DFT results

- LaZrIr (space group P4/nmm): r²SCAN theoretical density 9.40 g cm⁻³, energy above the lowest-energy combination of other phases -31 meV atom⁻¹, atomization energy per atom 6.34 eV per atom, D(EF) 1.10 per eV per atom
- Sr-Hg-In compound Sr2Hg5In (space group Pmmn, orthorhombic): r²SCAN theoretical density 9.77 g cm⁻³, energy above the lowest-energy combination of other phases 23 meV atom⁻¹, atomization energy per atom 1.49 eV per atom, D(EF) 0.47 per eV per atom
- a-Fe–Mo–B (68 at.% Fe, 10 at.% Mo and 22 at.% B): r²SCAN (remark: a learned potential made the glass) density (d) 7.664 g cm⁻³, CN_avg 12.145, average nearest-neighbor bond length 2.492 Å, ΔEf 0.065 eV per atom
- Ti-Ir compound Ti4Ir3 (space group I4/mmm, tetragonal): r²SCAN theoretical density 12.07 g cm⁻³, energy above the lowest-energy combination of other phases 49 meV atom⁻¹, atomization energy per atom 6.56 eV per atom, D(EF) 0.76 per eV per atom
- ScHf3C4 (space group Cmmm): r²SCAN theoretical density 10.42 g cm⁻³, atomization energy per atom 7.61 eV per atom, D(EF) 0.274 per eV per atom
- BiSnGeO5 (space group P21): r2SCAN+rVV10 theoretical density 6.83 g cm⁻³, energy above the lowest-energy combination of other phases 103 meV atom⁻¹, atomization energy per atom 4.68 eV per atom
- Ta-Au compound TaAu8 (space group I4/mmm, tetragonal): r²SCAN theoretical density 18.44 g cm⁻³, energy above the lowest-energy combination of other phases 82 meV atom⁻¹, atomization energy per atom 3.88 eV per atom, D(EF) 0.46 per eV per atom
- SrHoCuFeO5 (space group P4mm, tetragonal): r2SCAN+U theoretical density 6.75 g cm⁻³, energy above the lowest-energy combination of other phases 7 meV atom⁻¹
- CaAs2P (space group P-1, triclinic): r²SCAN theoretical density 4.09 g cm⁻³, energy above the lowest-energy combination of other phases 5 meV atom⁻¹, atomization energy per atom 3.50 eV per atom
- La-Y compound La3Y2 (space group P-3m1, trigonal): r²SCAN theoretical density 5.50 g cm⁻³
- zinc gallium nitride (Zn3GaN3) (space group P63/mmc, hexagonal): r²SCAN theoretical density 5.91 g cm⁻³, energy above the lowest-energy combination of other phases 111 meV atom⁻¹, atomization energy per atom 3.19 eV per atom, D(EF) 0.02 per eV per atom
- Pb3SiO (space group Pm-3m): r²SCAN theoretical density 9.035 g cm⁻³, nearest-neighbor distance averaged over all atoms 2.688 Å, unit-cell edge length a 4.964 Å, avg. NN distance at the Pb site (2 neighbors) 2.482 Å